Simulation summary

Q: What does r²SCAN give for CaLa7 (Fm-3m)?
A: The L* value is 87, the CIELAB a* is -1, the colour coordinate b* is 0.00 and the CIELAB chroma is 1.

Task: estimate the HSE06 result for a Li substitutional on Cd in CdSnAsP (I2_12_12_1).
Answer: (0/-) thermodynamic transition level above the valence band edge 0.03 eV and (0/-) thermodynamic transition level below the conduction band edge 0.72 eV

Task: estimate the r²SCAN shifted to the HSE06 gap result for Ce2US6 (Immm).
Answer: refractive index n_a at 589 nm 3.08, n (E ∥ b, λ = 589 nm) 2.64 and real part of the refractive index for E ∥ c at 589 nm 2.75

Task: estimate the r²SCAN+U result for HgIn2NpI6 (R3).
Answer: enthalpy of formation -0.74 eV per atom

Q: What does HSE06 give for K4W2O6S2·3H2O (C2/c)?
A: The computed min. direct gap is 5.08 eV, the bandgap calculated with spin–orbit coupling (SOC) is 5.03 eV and the computed direct gap E_g,dir with spin-orbit coupling included is 5.03 eV.

Q: What does r²SCAN + spin-orbit coupling give for LiTi3Se6 (P-3m1)?
A: The magnetocrystalline anisotropy coefficient is -0.060 MJ/m³ and the MAE is -0.038 meV per magnetic atom.

Q: What does HSE06 + spin-orbit coupling give for holes in Ba2BiO4 (P1)?
A: The highest power factor normalised by the relaxation time at 300 K is 8.3 ×10¹⁰ W/(m K² s), the highest power factor normalised by the relaxation time at 600 K is 16 ×10¹⁰ W/(m K² s) and the highest power factor normalised by the relaxation time at 900 K is 23 ×10¹⁰ W/(m K² s).

Task: estimate the PBEsol result for CrMoNi8 (P4/m).
Answer: lowest Γ-point phonon frequency excluding acoustic modes (imaginary reported as negative) 160.3 cm⁻¹

Task: estimate the r²SCAN result for NiCoS4 (P2_1/c).
Answer: C46 -0.3 GPa

Q: What does r²SCAN+rVV10 give for amorphous germanium-arsenic-antimony-selenium (9 at.% Ge, 5 at.% As, 5 at.% Sb and 81 at.% Se) (remark: a learned potential made the glass; its conductivities tend to be high)?
A: The Cahill minimum lattice thermal conductivity at 300 K is 0.24 W/m·K, the Cahill-Pohl minimum thermal conductivity at high temperature is 0.25 W/m·K, the longitudinal sound speed c_L is 2.09 km/s and the transverse sound velocity is 1.11 km/s.

Task: estimate the r²SCAN+rVV10 result for Ba2SrIn2As4 (C2/m) (at 600 K).
Answer: intragrain lattice thermal conductivity along a for a grain size of 100 nm 0.60 W/m·K, intragrain lattice thermal conductivity along b for a grain size of 100 nm 1.0 W/m·K and lattice contribution to the thermal conductivity along c within one grain of size 100 nm 0.55 W/m·K

Q: What does r²SCAN+rVV10 give for TaNi2Te3 (P2_1/m)?
A: The DOS at the Fermi level is 0.38 per eV per atom.

Q: What does PET-OMAD-S (machine-learned potential) give for CaCuAgIn (F-43m)?
A: The lowest Γ-point phonon frequency excluding acoustic modes (imaginary reported as negative) is 73.06 cm⁻¹.

Q: What does r²SCANh give for Mg16Zn16SeS31 (Imm2)?
A: The bandgap calculated with spin–orbit coupling (SOC) is 3.79 eV, the crystallographic density D_x is 3.07 g/cm3 and the energy relative to competing phases is 32 meV atom⁻¹.

Task: estimate the r²SCAN+rVV10 result for Ba6N2Te3 (R-3c).
Answer: average Bader charge of Ba 1.33 e, average Bader charge of N -1.83 e and average Bader charge of Te -1.43 e

Task: estimate the r²SCAN+rVV10 result for amorphous Si-doped Al2O3 (9 cation % Si) (remark: a learned potential made the glass; this method failed its lab check; its conductivities tend to be low).
Answer: thermal conductivity at 100 K from Allen-Feldman theory 0.561 W/m·K, thermal conductivity at 150 K from Allen-Feldman theory 0.906 W/m·K, thermal conductivity at 200 K from Allen-Feldman theory 1.17 W/m·K, thermal conductivity at 250 K from Allen-Feldman theory 1.38 W/m·K, thermal conductivity at 400 K from Allen-Feldman theory 1.71 W/m·K and thermal conductivity at 500 K from Allen-Feldman theory 1.82 W/m·K

Q: What does r²SCAN+rVV10 give for MnNi5As (P4/mmm)?
A: The V/N is 11.9 Å³ per atom.

Task: estimate the r²SCAN+rVV10 and r²SCAN result for Al2SiTe (I-42d).
Answer: vibrational frequency with the highest IR intensity 450 cm⁻¹, intensity of the strongest infrared line 374 km/mol, total intensity of the IR-active modes 1385 km/mol and highest polar LO phonon frequency 489 cm⁻¹

Q: What does r²SCAN give for KLiRhF6 (P312)?
A: The valence band effective density of states N_v at 300 K is 1.2e+21 cm⁻³, the separation of the two highest valence bands in the VBM spin channel is 0.01 eV and the splitting between the highest spin-up and highest spin-down valence states is 0.35 eV.

Q: What does r²SCAN give for Ba2AgO2F (R-3m)?
A: The u_rms of Ag along c at 298 K is 0.144 Å, the √⟨u_⊥c²⟩ of Ag at 298 K is 0.151 Å, the u_rms of Ba along c at 298 K is 0.152 Å, the √⟨u_⊥c²⟩ of Ba at 298 K is 0.111 Å, the u_rms of O along c at 298 K is 0.152 Å and the √⟨u_⊥c²⟩ of O at 298 K is 0.127 Å.

Task: estimate the r²SCAN result for La2Pt3AuSi4 (P-4m2).
Answer: C11 238 GPa, C12 79.2 GPa, C13 114 GPa, C33 229 GPa, C44 77.9 GPa and C66 41.1 GPa

Q: What does r²SCAN+U give for ZnSc2CrO6 (Ibca) (remark: the magnetic order is undecided)?
A: The maximum on-site magnetic moment is 1.74 μB, the net magnetization is 0.21 T and the energy advantage of parallel spin alignment over the best alternative arrangement is 1 meV per magnetic atom.

Q: What does r²SCAN give for K6PaO6 (R-3)?
A: The size of the O NMR quadrupolar coupling C_Q is 2.91 MHz and the O NQR frequency ν_NQR (highest line) is 0.868 MHz.

Q: What does r²SCAN + spin-orbit coupling give for electrons as charge carriers in Y(SeO3)F (P2_1/m)?
A: The thermoelectric power at 900 K and a carrier density of 1e+18 cm⁻³ is -736 μV K⁻¹, the thermoelectric power at 900 K and a carrier density of 1e+19 cm⁻³ is -538 μV K⁻¹, the thermoelectric power at 900 K and a carrier density of 1e+20 cm⁻³ is -341 μV K⁻¹ and the thermoelectric power at 900 K and a carrier density of 1e+21 cm⁻³ is -158 μV K⁻¹.